Computed values

| Formula | Symmetry | Method | Calculated bandgap energy [eV] |
|---|---|---|---|
| Cd(NH3)2Cl2 | C2/m | HSE | 5.08 |